| formula | space group | case | functional | result |
|---|---|---|---|---|
| SrRh2GeSi | I4mm | - | PBEsol | bulk resistivity at room temperature 15 μΩ·cm |
| TlBiSeTe | R3m | (11-20)-oriented surface, thickness t = 4.3 Å | HSEsol | theoretical electronic band gap 1.8 eV |